Computed values

Task: estimate the r2SCAN result for MgHfNiIr [F-43m, no. 216].
Answer: position of the reflectivity dip 540 nm and reflectance at the dip 34 %

Q: What does r2SCAN+rVV10 give for Hg2AlBr2Cl3 [P21]?
A: The ρ is 4.97 g cm⁻³, the ΔE vs. competing phases is 44 meV per atom and the cohesive energy Ec is 2.65 eV per atom.

Task: estimate the r2SCAN result for AuSbAs [P2_13, no. 198].
Answer: average Au Bader charge -0.46 e, average Sb Bader charge 0.54 e and average As Bader charge -0.08 e

Q: What does r2SCAN give for CaPd2 [P6_3/mmc, no. 194]?
A: The ρλ figure of merit along the worst transport axis is 36.3 ×10⁻¹⁶ Ω m².

Task: estimate the r2SCAN+rVV10 result for RbKNb2Te4 [P-3m1, no. 164].
Answer: net spin moment 0.00 μ_B/atom

Q: What does r2SCAN give for CsCl-type TiTc?
A: The formation energy from the elements is -0.53 eV per atom.

Q: What does r2SCAN give for Zr3TaRu4 [Pmmm, no. 47]?
A: The real permittivity ε′ at 633 nm is 8.2 and the absorptive part ε2 of the complex permittivity for 633 nm light is 22.

Task: estimate the G₀W₀@r2SCAN, before the exciton result for CaBeAsF [P4/nmm, no. 129].
Answer: computed G₀W₀ quasiparticle gap (excitonic effects neglected) 2.44 eV

Task: estimate the r2SCAN result for Zr3Fe3GaGe2 [P-62m, no. 189].
Answer: computed bandgap 0.00 eV

Q: What does r2SCAN give for In on Ga's site next to In on Ga's site in zinc-blende GaAs [F-43m]?
A: The lowest energy found relative to the nearest-neighbour configuration for defects 5.67 Å apart in charge state 0 is -0.02 eV.

Task: estimate the r2SCAN result for CaAu3Ge [I4mm, no. 107].
Answer: mean atomic volume 21.2 Å3/atom

Q: What does r2SCAN+U give for rock salt CeO?
A: The C11 is 274 GPa, the C12 is 60.5 GPa and the C44 is 52.7 GPa.